First-principles data

RaPtTeO₆ (space group No. 149) by DFT-r2SCAN -> electron effective mass 1.80 m_e
MgHgZn₃S₅ (space group No. 160) by DFT-PBEsol -> electron effective mass 0.15 m_e